DFT results

According to r2SCAN, BiSbO2S (Cmc21) has a volume of the conventional unit cell (Z = 4) of 348.6 Å³ and a volume per atom of 17.43 Å³.
At the r²SCAN+rVV10 level, TaNi5PoSe (Cmmm) shows a volume of the conventional unit cell of 516.2 Å³, a number of formula units Z of 4 and a volume per atom of 16.13 Å³.
At the PBEsol level, TiNbAgAl5 (P4/mmm) shows a volume of the conventional unit cell of 128.5 Å³, a number of formula units Z of 1 and a volume per atom of 16.06 Å³.
According to LAK, Ga4N2AsSb (P3m1) has a volume of the conventional unit cell of 151.8 Å³ and a number of formula units Z of 1.
According to LDA, rutile titanium dioxide has a volume of the conventional unit cell of 60.55 Å³ and a number of formula units Z of 2.
According to r²SCAN+rVV10, NaLi11Cu5AuSn6 (P3m1) has a volume of the conventional unit cell of 379.0 Å³ and a number of formula units Z of 1.
According to r2SCAN, Mg3Y4Ga (P4/mmm) has a volume of the conventional unit cell (Z = 1) of 210.1 Å³ and a volume per atom of 26.27 Å³.
According to HSE06, Cu2SiS3 (Cmc2_1) has a volume of the conventional unit cell of 428.7 Å³ and a number of formula units Z of 4.
At the r2SCAN level, WFePt2 (I4/mmm) shows a volume of the conventional unit cell (Z = 2) of 115.5 Å³.
According to HSE06, titanium carbide (P-6m2) has a volume of the conventional unit cell of 21.18 Å³, a number of atoms in the cell of 2 and a volume per atom of 10.59 Å³.
According to r2SCAN, B20 PtAl (P213) has a volume of the conventional unit cell of 116.1 Å³ and a number of formula units Z of 4.
At the PBEsol level, V5W2Cr (I4/mmm) shows a volume of the conventional unit cell (Z = 2) of 213.6 Å³.
According to SevenNet-0 (machine-learned potential), SrTeO4 (C2/c) has a volume of the conventional unit cell of 359.0 Å³, a number of formula units Z of 4 and a volume per atom of 14.96 Å³.
At the r2SCAN level, LaMnTi2O6 (Pmc2_1) shows a volume of the conventional unit cell (20 atoms) of 235.0 Å³.
According to SCAN, ZrMoSi2 (Pmm2) has a volume of the conventional unit cell (4 atoms) of 65.27 Å³.
According to r²SCAN+U, CaMnO2 (P4_2/mmc) has a volume of the conventional unit cell of 197.0 Å³ and a number of formula units Z of 4.
According to MACE-MPA-0+D3(BJ) (machine-learned potential), rock-salt zinc sulfide (Fm-3m) has a volume of the conventional unit cell of 126.7 Å³ and a number of atoms in the cell of 8.
At the r2SCAN level, RbCoS2 (R-3m) shows a volume of the conventional unit cell (hexagonal axes, 12 atoms) of 232.4 Å³.
At the r²SCAN+rVV10 level, CoTe (P4/nmm) shows a volume of the conventional unit cell (Z = 2) of 87.92 Å³.
According to PBEsol, ordered Hf0.5Ti0.5Si0.5Ge0.5 (Pm) has a volume of the conventional unit cell of 129.4 Å³, a number of atoms in the cell of 8 and a volume per atom of 16.18 Å³.
According to r2SCAN, SrLaIr4 (F-43m) has a volume of the conventional unit cell (24 atoms) of 456.7 Å³.
According to r²SCAN+U+rVV10, W2MoO7 (P1) has a volume of the conventional unit cell (60 atoms) of 813.0 Å³.
At the r2SCAN level, LiAgPb2F6 (P2_1/c) shows a volume of the conventional unit cell (Z = 2) of 291.8 Å³ and a volume per atom of 14.59 Å³.
According to PET-MAD-S 1.6 (machine-learned potential), LiCu4In (F-43m) has a volume of the conventional unit cell of 331.0 Å³ and a number of atoms in the cell of 24.